{"compound": "ordered Sn₀.₁₂₅Si₀.₈₇₅", "space_group": "R3m", "system": "-1% isotropic strain within the (0001) plane", "method": "DFT-r2SCAN", "strain normal to the (0001) plane [%]": 0.426}
{"compound": "S1 Se1 Sn1 Zn1", "space_group": "P6₃mc", "system": "+1% isotropic strain within the (0001) plane", "method": "r2SCAN+rVV10", "strain normal to the (0001) plane [%]": -0.658}
{"compound": "HfZrPtSe₆ (hafnium zirconium platinum selenide)", "space_group": "P3m1", "system": "-1% isotropic strain within the (0001) plane", "method": "r2SCAN+rVV10", "strain normal to the (0001) plane [%]": 0.751}